1. PdCu₃Zn₄ (space group I4/mmm, #139): r²SCAN unit-cell volume (16 atoms) 206.1 Å³
2. Na2TiNiH6 (space group P4mm): r2SCAN+rVV10 unit-cell volume (Z = 1) 85.90 Å³, volume per atom 8.590 Å³
3. RbNa₂Cu₃P₂ (space group R3̄m, #166): HSE06 unit-cell volume (hexagonal axes, Z = 3) 499.3 Å³
4. SrIrGe3 (space group I4mm): r2SCAN+rVV10 unit-cell volume (Z = 2) 200.2 Å³
5. La₂MgScNi₄Ga₄ (space group C2/m, #12): PET-OMat-S (machine-learned potential) unit-cell volume 443.3 Å³, number of formula units Z 2, volume per atom 18.47 Å³
6. TaW₄ (space group I4/m, #87): r²SCAN unit-cell volume (10 atoms) 162.4 Å³
7. PtAl₃ (space group R3̄m, #166): SOGGA unit-cell volume (hexagonal axes) 185.3 Å³, number of formula units Z 3
8. NbW₃S₈ (space group P6̄m2, #187): PBE+D3(BJ) unit-cell volume (Z = 1) 212.0 Å³, volume per atom 17.66 Å³
9. Sn₂Ga₂O₅ (space group P3̄m1, #164): rev-vdW-DF2 unit-cell volume (9 atoms) 115.4 Å³
10. MgMoO₃ (space group P1̄, #2): r²SCAN unit-cell volume 105.9 Å³, number of formula units Z 2
11. C₆H₂Cl₂N₂O (space group P2₁2₁2₁, #19): r2SCAN+D3(BJ) unit-cell volume 684.3 Å³, number of formula units Z 4, volume per atom 13.16 Å³
12. ε-InSe (space group P-6m2): PBEsol+D3(BJ) unit-cell volume 217.5 Å³, number of atoms in the cell 8
13. Sr2Sn3O8 (space group C2/m): MACE-MPA-0 (machine-learned potential) unit-cell volume (26 atoms) 401.2 Å³, volume per atom 15.43 Å³
14. indium nitride: PET-OMat-S (machine-learned potential) unit-cell volume 64.35 Å³, number of atoms in the cell 4
15. titanium tin carbide (space group R3̄m, #166): r²SCAN unit-cell volume (hexagonal axes) 181.0 Å³, number of formula units Z 3, volume per atom 15.08 Å³
16. Y₅Sc₃As₂P₆ (space group R3̄m, #166): PET-OMAD-S (machine-learned potential) unit-cell volume (hexagonal axes, 48 atoms) 1008 Å³
17. CsISO2 (space group Cm): r²SCAN unit-cell volume (Z = 2) 276.6 Å³
18. LaPt₂Zn₂ (space group I4/mmm, #139): r²SCAN unit-cell volume 194.2 Å³, number of atoms in the cell 10, volume per atom 19.42 Å³
19. YbCo₂O₄ (space group P2/m, #10): PET-OMat-S (machine-learned potential) unit-cell volume 85.34 Å³, number of formula units Z 1
20. TaWO4 (space group Cm): rVV10 unit-cell volume (12 atoms) 146.0 Å³
21. C₁₅H₇Cl₂N₄O₂ (space group P2₁/c, #14): PET-MAD-S 1.6+D3(BJ) (machine-learned potential) unit-cell volume (Z = 4) 1418 Å³, volume per atom 11.82 Å³
22. InGa₂P₃ (space group Cmc2₁, #36): PBEsol unit-cell volume (Z = 4) 521.7 Å³
23. zeta-dimanganese nitride: HSE06 (remark: doubtful: it relaxed to a cell whose proportions differ from the given one's by over 8%) unit-cell volume 161.5 Å³, number of formula units Z 4
24. gamma''-iron mononitride: LDA unit-cell volume (Z = 4) 71.81 Å³
25. YBi₂ScO₈ (space group C2/c, #15): r²SCAN unit-cell volume (Z = 4) 624.0 Å³
26. ScCmCl₆ (space group C2, #5): r2SCAN+rVV10 unit-cell volume 457.6 Å³, number of atoms in the cell 16, volume per atom 28.60 Å³
27. Ag₃TeS₃I (space group R3m, #160): r2SCAN+rVV10 unit-cell volume (hexagonal axes) 625.7 Å³, number of formula units Z 3
28. Sr₂Pd (space group C2/m, #12): r2SCAN+rVV10 unit-cell volume (Z = 4) 427.6 Å³, volume per atom 35.63 Å³
29. Ti₅C₄As (space group P6₃/mmc, #194): r²SCAN unit-cell volume 227.0 Å³, number of formula units Z 2, volume per atom 11.35 Å³
30. ZnSbTe₂Cl (space group C2/m, #12): r²SCAN unit-cell volume 582.1 Å³, number of atoms in the cell 20
31. CaNiRuGe₂ (space group I4̄m2, #119): r²SCAN unit-cell volume 171.2 Å³, number of formula units Z 2
32. CsCl-type rhodium aluminide: PBEsol unit-cell volume (2 atoms) 26.52 Å³